{"formula": "Cs₂ThBr₆", "sg": "#164", "xc": "r2SCAN+rVV10", "energy separation between the two highest valence bands [eV]": 0.01}
{"formula": "Ti₂FeNiSb₂", "sg": "#160", "xc": "r2SCAN", "energy separation between the two highest valence bands [eV]": 0.33}
{"formula": "Na₂LiCoF₆", "sg": "#87", "xc": "r2SCAN+U", "energy separation between the two highest valence bands [eV]": 0.00}
{"formula": "Cs₃Ca₂F₇", "sg": "#139", "xc": "r2SCAN", "energy separation between the two highest valence bands [eV]": 0.00}
{"formula": "1T-zirconium(IV) sulfide", "xc": "r2SCAN+rVV10", "energy separation between the two highest valence bands [eV]": 0.11}
{"formula": "K₄HfSe₄", "sg": "#137", "xc": "r2SCAN+rVV10", "energy separation between the two highest valence bands [eV]": 0.05}
{"formula": "K₃NdV₂O₈", "sg": "#11", "xc": "r2SCAN", "energy separation between the two highest valence bands [eV]": 0.00}